Calculated properties

| Formula | Symmetry | Case | Method | Calculated bandgap [eV] |
|---|---|---|---|---|
| C10H10F6IN2P | #12 | -1.5% biaxial strain in the (100) plane | CAM-B3LYP | 7.79 |
| GaZnIr(10-10) surface | #189 | 8.2 Å film | HSE | 0.00 |